DFT results

Cu3Au-type TiPt3 | LDA | volume of the conventional unit cell 58.10 Å³ | number of formula units Z 1
orthorhombic AuSb2 (Cmcm) | r²SCAN+rVV10 | volume of the conventional unit cell (12 atoms) 295.7 Å³
tetragonal TaNbS5 (I4mm) | PBEsol | volume of the conventional unit cell (Z = 2) 470.1 Å³
orthorhombic Sr2SiO4 (Fddd) | rigid-ion Morse (force field) | volume of the conventional unit cell 875.3 Å³ | number of formula units Z 8 | volume per atom 15.63 Å³
rhombohedral Y3AlSb4 (R3m) | SevenNet-0 (machine-learned potential) | volume of the conventional unit cell (hexagonal axes) 916.9 Å³ | number of atoms in the cell 24 | volume per atom 38.20 Å³
tetragonal PbTiO3 | PBE+U | volume of the conventional unit cell (Z = 1) 69.47 Å³
hexagonal ZrMn6Ge5Sb (P-6m2) | r2SCAN | volume of the conventional unit cell (Z = 1) 192.3 Å³
tetragonal RhCu4Zn5 (P4/mmm) | MACE-MPA-0 (machine-learned potential) | volume of the conventional unit cell 131.9 Å³ | number of formula units Z 1